{"compound": "eulytine-type Bi₄Ge₃O₁₂ (110) with a bixbyite Gd₂O₃ (110) overlayer", "method": "r²SCAN+rVV10", "interface separation energy [J m⁻²]": 1.77, "shortest film–substrate distance [Å]": 1.79, "dipole potential step across the interface [eV]": -1.24}
{"compound": "arsenopyrite-type RhP2", "space_group": "P21/c", "method": "r²SCAN + spin-orbit coupling", "remark": "The undoped crystal's own electrons and holes change the coefficient by 10 μV/K or more up to 10¹⁹ per cm³ at 600 K and up to 10¹⁹ at 900 K, and the second set's often at heavier doping and lower temperature too. Those values hang on the gap, and on giving electrons and holes the same relaxation time. r2SCAN usually makes a gap too narrow. HSE06 gives these bands a gap of 0.81 eV", "S (undoped, third-best conducting axis, 300 K) [uV/K]": 554, "S (undoped, third-best conducting axis, 600 K) [uV/K]": 334, "S (undoped, third-best conducting axis, 900 K) [uV/K]": 235}
{"compound": "cubic Si (111) with a tetragonal Ti₄O₅ (101) overlayer", "method": "r²SCAN+rVV10", "shortest film–substrate distance [Å]": 2.50, "dipole potential step across the interface [eV]": -1.27}
{"compound": "La₂SeO₅", "space_group": "Aem2", "method": "GGA-PBEsol", "remark": "doubtful: it includes the strain energy of another functional's geometry", "formation enthalpy [eV atom⁻¹]": -2.5}
{"compound": "SrLa₅Se₈", "space_group": "I4̄", "method": "r²SCAN+rVV10", "electric field gradient Vzz at Sr [×10²¹ V/m²]": 2.96, "electric field gradient asymmetry η at the strontium nucleus": 0.00, "size of the Sr NMR quadrupolar coupling CQ [MHz]": 21.9, "highest zero-field quadrupole resonance frequency of the Sr nuclei [MHz]": 3.64}
{"compound": "CdAs₂O₆ (cadmium metaarsenate)", "space_group": "P6₃/mcm", "method": "r²SCAN+rVV10", "formation enthalpy [eV atom⁻¹]": -1.5}
{"compound": "Sc₂Si", "space_group": "P4/nmm", "method": "r²SCAN", "total magnetic moment per atom [μ_B/atom]": 0.0}
{"compound": "In₃GaSb₄", "space_group": "P4̄m2", "method": "r²SCAN", "V/N [Å3/atom]": 34}
{"compound": "W₄Mo₃", "space_group": "I4/mmm", "system": "-1% uniaxial deformation along [110]", "method": "GGA-PBEsol", "E_strained − E_unstrained [meV per atom]": 1.992, "applied uniaxial stress (σ > 0 for tension) [GPa]": -3.859}
{"compound": "Li₅In₂SbTe₂S₆", "space_group": "P2", "method": "r²SCAN+rVV10", "shear modulus [GPa]": 15, "Young modulus [GPa]": 39}
{"compound": "MgMnMo₂N₄", "space_group": "P2/c", "system": "300 K", "method": "r²SCAN", "median speed of heat-carrying phonons along the lowest-κ direction [km s⁻¹]": 3.8, "median heat-carrier lifetime in the least thermally conductive direction [ps]": 8.8}
{"compound": "HfFeRh₄Zn₂", "space_group": "P4/mmm", "method": "r²SCAN", "(ρλ)_max (worst transport axis) [×10⁻¹⁶ Ω m²]": 36.5, "current spin polarisation P [%]": 21}
{"compound": "Li5CmO5", "space_group": "C2/m", "method": "r²SCAN", "Cm 6d partial density of states at the Fermi level per eV per Cm atom": 0.009, "Cm 5f partial density of states at the Fermi level per eV per Cm atom": 1.30, "O-2p N(EF) per eV per O atom": 0.32}
{"compound": "AgTaMoO₆", "space_group": "P3̄1c", "method": "r²SCAN", "B0 [GPa]": 85}
{"compound": "Sc₂OsSn", "space_group": "P4/mmm", "method": "r²SCAN", "V/N [Å3/atom]": 20}
{"compound": "NaYCo2F8", "space_group": "Cmmm", "method": "r²SCAN+U", "E_hull [meV per atom]": 77, "crystal density [g cm⁻³]": 3.94}